DFT results

- ThMgCu in P-62m: r²SCAN volume of the unit cell (9 atoms) 199.0 Å³
- orthorhombic GdPtCu2Zn2 in C222_1: r²SCAN+rVV10 volume of the unit cell (24 atoms) 357.1 Å³
- tetragonal Ga2AsBi in I-42d: AM05 volume of the unit cell (16 atoms) 439.8 Å³
- rhombohedral ZnTe6O13 in R-3: r²SCAN volume of the unit cell (hexagonal axes) 1724 Å³, number of formula units Z 6
- LiAlVO4 in Imma: PBE+U volume of the unit cell (Z = 4) 279.2 Å³, volume per atom 9.970 Å³
- rhombohedral Ni5Te2O12 in R3: r²SCAN+U volume of the unit cell (hexagonal axes) 597.4 Å³, number of atoms in the cell 57
- orthorhombic NbRu3 in Pmm2: r²SCAN volume of the unit cell 58.12 Å³, number of formula units Z 1
- trigonal SrNi2Si2O8 in P-3m1: PBE+U volume of the unit cell (13 atoms) 201.8 Å³
- orthorhombic WNb2Mo3 in Cmmm: mBEEF volume of the unit cell 192.0 Å³, number of formula units Z 2
- tetragonal Be2CdHgTe4 in I-4: HSE volume of the unit cell (16 atoms) 447.3 Å³
- YAgSb2 in P4/nmm: r²SCAN volume of the unit cell 197.0 Å³, number of formula units Z 2
- sulvanite-type Cu3TaS4: revTPSS volume of the unit cell (8 atoms) 164.7 Å³